Computed values

1. HfVSe3Te (P3m1), on the lattice of HfSnSe3Te: PBEsol+DMFT Sommerfeld coefficient γ 94.32 mJ/(mol K²)
2. ZnPd2Co (P4mm): PBEsol+DMFT Sommerfeld coefficient γ 77.04 mJ/(mol K²)